DFT results

## BeB2C2 (Pmmn)
DFT (r2SCAN) results
phonon entropy at 50 K: 0.5 J/(mol K)
phonon entropy at 100 K: 2.5 J/(mol K)
phonon entropy at 200 K: 14.5 J/(mol K)
phonon entropy at 298 K: 32.0 J/(mol K)
phonon entropy at 600 K: 85.0 J/(mol K)
phonon entropy at 1000 K: 138.5 J/(mol K)

## MnCo2 (P-3m1)
DFT (r2SCAN) results
C_V at 50 K: 9.9 J/(mol K)
C_V at 100 K: 36.9 J/(mol K)
C_V at 200 K: 61.2 J/(mol K)
C_V at 298 K: 68.1 J/(mol K)
C_V at 600 K: 73.2 J/(mol K)
C_V at 1000 K: 74.1 J/(mol K)

## tetragonal YRh2Ga (P4/mmm, No. 123)
DFT (r2SCAN) results
formation energy relative to the convex hull: 64 meV/atom
E_coh per atom: 5.29 eV per atom
DOS at the Fermi level: 0.18 per eV per atom
unrenormalized Sommerfeld coefficient γ_0: 1.68 mJ/(mol K²)
density ρ: 9.21 g/cm^3

## Mg2RhIr5B2 (P4/mbm)
DFT (r2SCAN) results
formation energy relative to the convex hull: 51 meV/atom
E_coh per atom: 6.05 eV per atom
DOS at the Fermi level: 0.53 per eV per atom
unrenormalized Sommerfeld coefficient γ_0: 12.4 mJ/(mol K²)
density ρ: 14.26 g/cm^3
formation energy per atom including spin-orbit coupling: -0.350 eV per atom

## Cs3Fe2S4 (Pnma)
r2SCAN+rVV10 results
C_V at 50 K: 91.8 J/(mol K)
C_V at 100 K: 148.5 J/(mol K)
C_V at 200 K: 195.3 J/(mol K)
C_V at 298 K: 209.7 J/(mol K)
C_V at 600 K: 220.5 J/(mol K)
C_V at 1000 K: 223.2 J/(mol K)

## layered LiTiO2
r2SCAN, harmonic results
upper-to-lower edge frequency ratio of the lowest phonon band gap (r2SCAN, 1 if no gap): 1
DFT-r2SCAN zero point energy: 64.5 meV/atom
r2SCAN vibrational entropy at 298 K: 69.2 J/(mol K)
r2SCAN harmonic volumetric specific heat at 298 K: 3.56 MJ/(m³·K)

## Pb4S3Se (P4/mmm)
DFT-PBEsol results
298.15 K entropy: 369.92 J/(mol K)

## orthorhombic IrGe4 (Ccce, No. 68)
DFT (r2SCAN) results
formation energy relative to the convex hull: 139 meV/atom
E_coh per atom: 4.55 eV per atom
DOS at the Fermi level: 0.22 per eV per atom
unrenormalized Sommerfeld coefficient γ_0: 2.60 mJ/(mol K²)
density ρ: 9.25 g/cm^3
formation energy per atom including spin-orbit coupling: -0.015 eV per atom

## trigonal BaCaAg2Zn2 (P-3m1, No. 164)
DFT (r2SCAN) results
formation energy relative to the convex hull: 32 meV/atom
E_coh per atom: 2.41 eV per atom
DOS at the Fermi level: 0.60 per eV per atom
unrenormalized Sommerfeld coefficient γ_0: 8.52 mJ/(mol K²)
density ρ: 5.69 g/cm^3

## monoclinic Ca(N3)2·2H2O (P21/c, No. 14)
r2SCAN+rVV10 results
C_V at 50 K: 29 J/(mol K)
C_V at 100 K: 83 J/(mol K)
C_V at 200 K: 143 J/(mol K)
C_V at 298 K: 178 J/(mol K)
C_V at 600 K: 234 J/(mol K)
C_V at 1000 K: 270 J/(mol K)

## tetragonal Mn2FeInN (P4/mmm, No. 123)
DFT (r2SCAN) results
formation energy relative to the convex hull: 71 meV/atom
E_coh per atom: 3.90 eV per atom
DOS at the Fermi level: 0.33 per eV per atom
unrenormalized Sommerfeld coefficient γ_0: 3.90 mJ/(mol K²)
density ρ: 7.51 g/cm^3

## La3Au3Si2 (Cmcm)
DFT (r2SCAN) results
formation energy relative to the convex hull: 71 meV/atom
E_coh per atom: 4.78 eV per atom
DOS at the Fermi level: 0.49 per eV per atom
unrenormalized Sommerfeld coefficient γ_0: 9.28 mJ/(mol K²)
density ρ: 8.92 g/cm^3
formation energy per atom including spin-orbit coupling: -0.885 eV per atom

## Zr5In2Ge2 (Cmce)
DFT (r2SCAN) results
formation energy relative to the convex hull: 86 meV/atom
E_coh per atom: 5.16 eV per atom
DOS at the Fermi level: 0.54 per eV per atom
unrenormalized Sommerfeld coefficient γ_0: 11.52 mJ/(mol K²)
density ρ: 7.15 g/cm^3

## B-type Y2O3
r2SCAN, harmonic results
upper-to-lower edge frequency ratio of the lowest phonon band gap (r2SCAN, 1 if no gap): 1
DFT-r2SCAN zero point energy: 58.5 meV/atom
r2SCAN vibrational entropy at 298 K: 104.0 J/(mol K)
experiment: Y2O3 (cubic, Ia-3): standard entropy 99 J/(mol K) (298 K)

## tetragonal Zr4Co3NiSi4 (I-42m, No. 121), +1.5% biaxial strain in the (001) plane, other dimensions held
PBEsol+DMFT results
Sommerfeld coefficient γ: 71.24 mJ/(mol K²)

## tetragonal MgV4O9 (P4/n, No. 85)
r2SCAN+U results
C_V at 50 K: 31 J/(mol K)
C_V at 100 K: 99 J/(mol K)
C_V at 200 K: 199 J/(mol K)
C_V at 298 K: 253 J/(mol K)
C_V at 600 K: 316 J/(mol K)
C_V at 1000 K: 336 J/(mol K)

## tetragonal HfRhCuZn (I-4m2, No. 119)
PBEsol+DMFT results
Sommerfeld coefficient γ: 2.572 mJ/(mol K²)

## Fe-substituted Pt3In7 (2 of 6 Pt sites)
DFT (r2SCAN) results
excess volume relative to the pure elements: -5.81 %
energy of formation ΔE_f: -0.3134 eV/atom
energy relative to competing phases: 0.0514 eV/atom

## YMg9Pd2 (I41/amd)
DFT (r2SCAN) results
formation energy relative to the convex hull: 67 meV/atom
E_coh per atom: 2.57 eV per atom
DOS at the Fermi level: 0.65 per eV per atom
unrenormalized Sommerfeld coefficient γ_0: 18.4 mJ/(mol K²)
density ρ: 3.42 g/cm^3

## cubic LuCo4Au (F-43m, No. 216)
PBEsol+DMFT results
Sommerfeld coefficient γ: 116.82 mJ/(mol K²)

## tetragonal BaSnSb2 (I4/mcm, No. 140)
r2SCAN+rVV10, harmonic, at constant volume results
r²SCAN-calculated harmonic lattice heat capacity C_v at 298 K: 97.6 J/(mol K)

## Pd7Zn (I4/mmm)
DFT (r2SCAN) results
formation energy relative to the convex hull: 6 meV/atom
E_coh per atom: 3.95 eV per atom
DOS at the Fermi level: 1.25 per eV per atom
unrenormalized Sommerfeld coefficient γ_0: 23.52 mJ/(mol K²)
density ρ: 11.44 g/cm^3

## tetragonal TaRh3Al2 (P4/mmm, No. 123)
DFT (r2SCAN) results
formation energy relative to the convex hull: 0.0 meV/atom
E_coh per atom: 6.22 eV per atom
DOS at the Fermi level: 0.29 per eV per atom
unrenormalized Sommerfeld coefficient γ_0: 4.14 mJ/(mol K²)
density ρ: 10.76 g/cm^3
formation energy per atom including spin-orbit coupling: -0.969 eV per atom

## hexagonal Mo3VS8 (P-6m2, No. 187), +1.5% biaxial strain in the (0001) plane
PBEsol+DMFT results
Sommerfeld coefficient γ: 12.82 mJ/(mol K²)

## Li2PdP2O7 (Imma)
DFT (r2SCAN) results
C_V at 50 K: 26 J/(mol K)
C_V at 100 K: 70 J/(mol K)
C_V at 200 K: 145 J/(mol K)
C_V at 298 K: 193 J/(mol K)
C_V at 600 K: 259 J/(mol K)
C_V at 1000 K: 283 J/(mol K)

## monoclinic Sr3Ag2Sn7 (P2/m, No. 10)
DFT (r2SCAN) results
formation energy relative to the convex hull: 55 meV/atom
E_coh per atom: 3.23 eV per atom
DOS at the Fermi level: 0.33 per eV per atom
unrenormalized Sommerfeld coefficient γ_0: 9.4 mJ/(mol K²)
density ρ: 6.39 g/cm^3
formation energy per atom including spin-orbit coupling: -0.405 eV per atom

## hexagonal Ta3NbC2N2 (P-6m2, No. 187), (11-20) slab, 4.5 Å film
PBEsol+DMFT results
Sommerfeld coefficient γ: 14.280 mJ/(mol K²)

## tetragonal AgNi2SbTe4 (I-42m, No. 121)
PBEsol+DMFT results
Sommerfeld coefficient γ: 19.176 mJ/(mol K²)

## trigonal Ti3TaGa2N2 (P3m1, No. 156)
PBEsol+DMFT at 600 K with a fixed double counting results
magnetic-ion contribution to the states at the poorer edge of the DMFT gap (0 if there is no gap or a wide band sets it): 0.00 %
electronic heat capacity coefficient by DMFT: 9.28 mJ/(mol K²)

## trigonal SrPt2ZnSi2 (P-3m1, No. 164)
DFT (r2SCAN) results
formation energy relative to the convex hull: 74 meV/atom
E_coh per atom: 4.77 eV per atom
DOS at the Fermi level: 0.28 per eV per atom
unrenormalized Sommerfeld coefficient γ_0: 3.90 mJ/(mol K²)
density ρ: 8.90 g/cm^3
formation energy per atom including spin-orbit coupling: -0.758 eV per atom

## La4PS3 (Pm-3m)
r2SCAN+rVV10 results
formation energy relative to the convex hull: 0.0 meV/atom
E_coh per atom: 6.05 eV per atom
DOS at the Fermi level: 0.45 per eV per atom
unrenormalized Sommerfeld coefficient γ_0: 8.56 mJ/(mol K²)
density ρ: 5.49 g/cm^3

## MgIn2N2 (R-3m)
DFT (r2SCAN) results
phonon entropy at 50 K: 8.5 J/(mol K)
phonon entropy at 100 K: 32.0 J/(mol K)
phonon entropy at 200 K: 79.5 J/(mol K)
phonon entropy at 298 K: 118.0 J/(mol K)
phonon entropy at 600 K: 196.5 J/(mol K)
phonon entropy at 1000 K: 258.0 J/(mol K)